Calculated properties

Task: estimate the r²SCAN+D4 result for GaLiS₂ [I4̄2d, #122].
Answer: conventional cell volume 315.0 Å³, number of atoms in the cell 16 and volume per atom 19.69 Å³

Q: What does BEEF-vdW give for HgCsN₃O₆ [R3, #146]?
A: The conventional cell volume (hexagonal axes) is 573.9 Å³ and the number of atoms in the cell is 33.